formula, space group, theory, result, expt.
TiVSe₄, No. 12, r2SCAN+rVV10, E above hull 12 meV atom⁻¹; E_coh 4.51 eV atom⁻¹; electronic DOS g(EF) 0.27 per eV per atom; unrenormalised electronic heat capacity coefficient 3.78 mJ/(mol K²); crystal density 5.41 g/cm^3, -
Co₃Ge, No. 221, DFT-r2SCAN, E above hull 111 meV atom⁻¹; electronic DOS g(EF) 0.69 per eV per atom; unrenormalised electronic heat capacity coefficient 6.48 mJ/(mol K²); crystal density 8.92 g/cm^3, -
Tl2AuSnI6, R3, r2SCAN+rVV10, E above hull 82 meV atom⁻¹; E_coh 2.49 eV atom⁻¹; electronic DOS g(EF) 0.14 per eV per atom; unrenormalised electronic heat capacity coefficient 3.2 mJ/(mol K²); crystal density 6.32 g/cm^3; SOC-corrected formation energy -0.368 eV atom⁻¹, -
La2Ni3IrGa4, P-4m2, DFT-r2SCAN, E above hull 8 meV atom⁻¹; E_coh 4.66 eV atom⁻¹; electronic DOS g(EF) 0.65 per eV per atom; unrenormalised electronic heat capacity coefficient 15.3 mJ/(mol K²); crystal density 8.70 g/cm^3; SOC-corrected formation energy -0.631 eV atom⁻¹, -
Sr₂Ag₄In₅, No. 71, DFT-r2SCAN, E above hull 70 meV atom⁻¹; E_coh 2.75 eV atom⁻¹; electronic DOS g(EF) 0.37 per eV per atom; unrenormalised electronic heat capacity coefficient 9.6 mJ/(mol K²); crystal density 7.30 g/cm^3, -
Li₁₃Si₄, No. 55, DFT-r2SCAN, E above hull 0.0 meV atom⁻¹; E_coh 2.57 eV atom⁻¹; electronic DOS g(EF) 0.12 per eV per atom; unrenormalised electronic heat capacity coefficient 4.6 mJ/(mol K²); crystal density 1.27 g/cm^3, density 1.24 g/cm³
Am₂OCl₈, No. 71, r2SCAN+rVV10, E above hull 251 meV atom⁻¹; E_coh 3.25 eV atom⁻¹; electronic DOS g(EF) 0.43 per eV per atom; unrenormalised electronic heat capacity coefficient 11.1 mJ/(mol K²); crystal density 3.93 g/cm^3; SOC-corrected formation energy -1.639 eV atom⁻¹, -
HfPd2Zn, Pmmn, DFT-r2SCAN, E above hull 0.0 meV atom⁻¹; E_coh 4.71 eV atom⁻¹; electronic DOS g(EF) 0.47 per eV per atom; unrenormalised electronic heat capacity coefficient 4.40 mJ/(mol K²); crystal density 11.99 g/cm^3; SOC-corrected formation energy -0.700 eV atom⁻¹, -
IrPt₃Sb₈, No. 148, DFT-r2SCAN, E above hull 20 meV atom⁻¹; E_coh 4.20 eV atom⁻¹; electronic DOS g(EF) 0.30 per eV per atom; unrenormalised electronic heat capacity coefficient 8.4 mJ/(mol K²); crystal density 10.65 g/cm^3; SOC-corrected formation energy -0.472 eV atom⁻¹, -
ZrAgAl, No. 74, DFT-r2SCAN, E above hull 30 meV atom⁻¹; E_coh 4.39 eV atom⁻¹; electronic DOS g(EF) 0.52 per eV per atom; unrenormalised electronic heat capacity coefficient 3.66 mJ/(mol K²); crystal density 6.85 g/cm^3, -
BaAl2Sn2, Pnma, DFT-r2SCAN, E above hull 33 meV atom⁻¹; E_coh 3.53 eV atom⁻¹; electronic DOS g(EF) 0.14 per eV per atom; unrenormalised electronic heat capacity coefficient 1.70 mJ/(mol K²); crystal density 4.89 g/cm^3; SOC-corrected formation energy -0.386 eV atom⁻¹, -
Ta₅VRu₆, No. 71, DFT-r2SCAN, E above hull 28 meV atom⁻¹; E_coh 7.24 eV atom⁻¹; electronic DOS g(EF) 0.60 per eV per atom; unrenormalised electronic heat capacity coefficient 16.8 mJ/(mol K²); crystal density 13.97 g/cm^3; SOC-corrected formation energy -0.398 eV atom⁻¹, -